First-principles data

LaSiO in P4/nmm
functional: r2SCAN
ρ: 4.89 g/cm^3
ΔE vs. competing phases: 287 meV per atom
cohesive energy per atom: 5.84 eV per atom
density of states at the Fermi level: 0.41 per eV per atom